* SrCl2·6H2O [P321]: HSE06 with spin-orbit coupling valley splitting at the valence band maximum (HSE06) 0.000 meV, relative weight of the Rashba component in the HSE06 conduction-band-edge spin texture 0.00 %, relative weight of the Rashba component in the HSE06 valence-band-edge spin texture 0.00 %